Simulation summary

[GGA-PBEsol] Co2YbO4 (space group P2/m): ΔH_f = -1.65 eV per atom
[r²SCAN] Pt8YLa3 (space group R3m): mean atomic volume = 19.6 Å³/atom
[HSE06+SOC] double perovskite WZnBa2O6, p-type transport: absolute Seebeck coefficient S(T = 300 K) at doping level N = 1e+18 cm⁻³ = 776 μV/K, absolute Seebeck coefficient S(T = 300 K) at doping level N = 1e+19 cm⁻³ = 578 μV/K, absolute Seebeck coefficient S(T = 300 K) at doping level N = 1e+20 cm⁻³ = 382 μV/K, absolute Seebeck coefficient S(T = 300 K) at doping level N = 1e+21 cm⁻³ = 196 μV/K
[AM05] TiSiO4 (space group I41/a): mean atomic volume = 8.8 Å³/atom
[r2SCAN with HSE06 band edges] SnZn2SiP4 (space group I-4), As substituting for Si (AsSi), at the allowed chemical potentials that minimize its formation energy: defect formation energy E^f for a mid-gap Fermi level = 1.17 eV
[r²SCAN] NbCs2F6 (space group P-3m1): mean on-site force constant Φ_ii of Cs = 34 N/m, mean on-site force constant Φ_ii of Nb = 524 N/m, mean on-site force constant Φ_ii of F = 93 N/m
[r²SCAN] Al12InMg16 (space group Cm): N(E_F) = 0.33 per eV per atom
[r²SCAN] Hf3Mg2Sc2 (space group Cmmm): Sc 3d PDOS per atom integrated over occupied states = 1.9, occupied Sc 3d band center relative to the Fermi level = -1.04 eV, Hf 5d PDOS per atom integrated over occupied states = 3.1, occupied Hf 5d band center relative to the Fermi level = -1.49 eV